When Ag5Cu2 (I4/mmm, tetragonal) is calculated with rMS-RPBEl, the unit cell volume is 218.5 Å³, the number of atoms in the cell is 14 and the volume per atom is 15.61 Å³.
When RaCd2Bi2 (P-3m1, trigonal) is calculated with DFT-HSE06, the unit cell volume is 180.6 Å³, the number of formula units Z is 1 and the volume per atom is 36.13 Å³.
We ran r2SCAN+D3(BJ) on Ti2Mo3Si3 (Ibam, orthorhombic) and found that its unit cell volume (32 atoms) is 456.9 Å³.
When Mn2Fe (Cmcm) is calculated with DFT-r2SCAN, the unit cell volume (12 atoms) is 155.5 Å³.
When FeSi-type OsSi (P213) is calculated with DFT-HSE06, the unit cell volume (Z = 4) is 106.9 Å³.
When Au5Ag (P-6m2) is calculated with mBEEF, the unit cell volume is 102.2 Å³ and the number of formula units Z is 1.
When zinc-blende GaN is calculated with DFT-HSE06, the unit cell volume (Z = 4) is 90.71 Å³ and the volume per atom is 11.34 Å³.
When GdYIr3Ga (R3m, rhombohedral) is calculated with DFT-r2SCAN, the unit cell volume (hexagonal axes, Z = 3) is 322.9 Å³ and the volume per atom is 17.94 Å³.